| formula | symmetry | theory | result |
|---|---|---|---|
| VGe | Pm-3m | DFT-r2SCAN | unit cell volume 30.00 Å³; number of formula units Z 1 |
| InGaB<sub>6</sub>Sb<sub>8</sub> | Amm2 | PET-OMat-S (machine-learned potential) | unit-cell volume 686.1 Å³; number of formula units Z 2 |
| NbRu<sub>6</sub>Si<sub>5</sub> | Cmmm | PET-OMat-S (machine-learned potential) | unit cell volume 319.1 Å³; number of formula units Z 2 |
| HfTa<sub>2</sub>AlC<sub>2</sub> | P6<sub>3</sub>/mmc | DFT-r2SCAN | unit cell volume (Z = 2) 164.4 Å³; volume per atom 13.70 Å³ |